B<sub>4</sub>Fe<sub>4</sub>RhY<sub>2</sub> (Fmmm, No. 69); r2SCAN; resistivity times mean free path along worst axis: 38.5 ×10⁻¹⁶ Ω m²; spin polarisation of current: 5 %
Bi<sub>4</sub>InPd<sub>15</sub> (P4/mmm, No. 123); r2SCAN; resistivity times mean free path along worst axis: 34.6 ×10⁻¹⁶ Ω m²
AlRh<sub>3</sub>Sc<sub>4</sub> (P4/mmm, No. 123); r2SCAN; resistivity times mean free path along worst axis: 16.0 ×10⁻¹⁶ Ω m²
GaLaNi (Pnma, No. 62); r2SCAN; resistivity times mean free path along worst axis: 27.4 ×10⁻¹⁶ Ω m²